First-principles data

At the PET-OMat-S+D3(BJ) (machine-learned potential) level, InSb3Se2Te4 (Pm) shows a volume of the unit cell of 291.7 Å³ and a number of formula units Z of 1.
According to r2SCAN+U, NiSb2O4 (P42/mbc) has a volume of the unit cell of 423.4 Å³ and a number of atoms in the cell of 28.
According to rev-vdW-DF2, Zn4Se3 (R-3m) has a cell volume (hexagonal axes, 21 atoms) of 412.2 Å³.
According to PET-OMAD-S (machine-learned potential), Nb5Zn (Cmmm) has a volume of the conventional unit cell (Z = 2) of 202.8 Å³.
At the HSE level, In3GaAs2Sb2 (Amm2) shows a cell volume (16 atoms) of 483.2 Å³ and a volume per atom of 30.20 Å³.
At the r2SCAN+U+rVV10 level, MnClF (Pmn21) shows a unit cell volume (6 atoms) of 99.84 Å³.
According to Stillinger-Weber (force field), wurtzite ZnSe has a volume of the unit cell (Z = 2) of 91.10 Å³ and a volume per atom of 22.77 Å³.
At the GGA-PBE level, Sn4Ge3 (C2/m) shows a unit cell volume (Z = 2) of 359.1 Å³.